1. Mg3Al2 intermetallic in #213, interstitial Mg diffusion, path: the easiest: r2SCAN on a learned potential's paths activation energy for migration 0.07 eV
2. silicon, interstitial H diffusion, diamond-cubic, q = -1: RPA+ on HSE06's orbitals barrier to long-range migration in 3D 0.47 eV
3. tin monoxide, interstitial Cl diffusion, tetragonal, q = -1: HSE06 hybrid DFT (remark: this method missed its lab check) hopping barrier within the (0 0 1) plane 0.08 eV
4. alpha-zinc diphosphide in #96, Zn vacancy (V_Zn) diffusion, ion charge: 2, path: the easiest: r2SCAN on a learned potential's paths activation energy for migration 1.25 eV
5. germanium dioxide, interstitial Al diffusion, rutile, q = +3: RPA+ on HSE06's orbitals (remark: this method missed its lab check) Em along [0 0 1] 0.54 eV
6. gallium antimonide in #216, interstitial Br diffusion, zinc-blende, q = +1: HSE06 hybrid DFT (remark: The final single points moved r2SCAN's barrier by -0.14 eV, so it depends on the k-points, or on which electronic state a run finds) E_mig for 3D diffusion 1.22 eV
7. silicon nitride, interstitial Pd diffusion, β-phase, q = 0: HSE06 hybrid DFT (remark: this method missed its lab check) Em along [0 0 1] 0.24 eV
8. cadmium telluride, interstitial Be diffusion, zinc-blende, q = +2: r2SCAN meta-GGA (remark: this method missed its lab check) barrier to long-range migration in 3D 0.75 eV
9. zinc oxide in #186, interstitial Co diffusion, wurtzite, q = +2, unpaired electrons: 3: HSE06 hybrid DFT barrier to migration along the (0 0 1) plane 0.70 eV
10. barium dititanate in #5, Ba vacancy (V_Ba) diffusion, ion charge: 2, path: the easiest: HSE06 on a learned potential's paths activation energy for migration 2.61 eV
11. BAs in F-43m, N migration by the interstitial mechanism, zinc-blende, charge -1: HSE06 hybrid DFT E_mig for 3D diffusion 1.60 eV
12. lanthanum aluminate, interstitial Cl diffusion, rhombohedral, q = +1: RPA+ on HSE06's orbitals (remark: this method missed its lab check) barrier to long-range migration in 3D 1.94 eV
13. hafnium oxide in #14, interstitial Si diffusion, monoclinic, q = +4: r2SCAN meta-GGA barrier to migration along the (1 0 0) plane 2.44 eV, upper bound on the 3D migration barrier 3.46 eV
14. boron nitride, interstitial C diffusion, zinc-blende, q = 0: RPA+ on r2SCAN's orbitals (remark: this method missed its lab check) barrier to long-range migration in 3D 1.92 eV
15. Sr3La(CN2)2F5 in #8, interstitial F diffusion, ion charge: -1, path: the easiest: HSE06 on a learned potential's paths activation energy for migration 0.36 eV
16. cesium chloride, Cs vacancy (V_Cs) diffusion, CsCl-type, q = -1: r2SCAN meta-GGA (remark: not checked against measurements) migration barrier for the shortest hop (4.14 Å) 0.41 eV
17. gallium nitride, V_Ga-mediated Ge_Ga diffusion, wurtzite, q = -2: r2SCAN meta-GGA (remark: this method missed its lab check) hopping barrier within the (0 0 1) plane 2.58 eV
18. HZO in #7, interstitial Cr diffusion, ordered ferroelectric, q = +3, unpaired electrons: 3: HSE06 hybrid DFT Em along [1 0 0] 3.56 eV
19. scandium oxide in #206, V_Sc-mediated Al_Sc diffusion, bixbyite, q = -3: r2SCAN meta-GGA E_mig for 3D diffusion 2.07 eV, energy of the highest-lying transition state in which the impurity atom moves 2.01 eV
20. gallium oxide, interstitial Ti diffusion, β-phase, q = +2: RPA+ on r2SCAN's orbitals (remark: In r2SCAN a form with the displaced host atom further from the guest, or the host further rearranged, lies up to 0.2 eV below the lowest compact form; In r2SCAN, at the highest saddle, a mostly filled level lies 0.21 eV above the host's conduction edge, so with that method's gap the defect may not hold this charge there; The program warned of excitonic_instability at the lowest form or on the highest hop, so an electronic state may not be the lowest; At the highest saddle the closed shell isn't the lowest electronic state; r2SCAN's gap at that k-point is only 0.15 eV in one structure, and the RPA is unsure at small gaps; r2SCAN's own value at that k-point differs by 0.39 eV from that with the cell's usual sampling, so the defect's levels disperse or its state differs; this method missed its lab check) Em along [0 0 1] 1.38 eV
21. zinc telluride, interstitial Ta diffusion, zinc-blende, q = +1, unpaired electrons: 2: r2SCAN meta-GGA (remark: The search reached its limit of time before it had tried every likely hop, so a lower path is likelier than usual; this method missed its lab check) barrier to long-range migration in 3D 1.34 eV
22. indium oxide, interstitial Cl diffusion, bixbyite, q = +1: r2SCAN meta-GGA (remark: this method missed its lab check) barrier to long-range migration in 3D 1.39 eV
23. silicon carbide, V_C-mediated N_C diffusion, 3C, q = +1: RPA+ on r2SCAN's orbitals (remark: this method missed its lab check) barrier to long-range migration in 3D 4.04 eV
24. molybdenum disulfide, interstitial F diffusion, bulk 2H, q = -1: RPA+ on HSE06's orbitals (remark: r2SCAN's barrier changed by -0.11 eV from the smaller supercell to the larger, so it may not be converged in the cell's size; The program warned of gap_may_close; this method missed its lab check) hopping barrier within the (0 0 1) plane 1.16 eV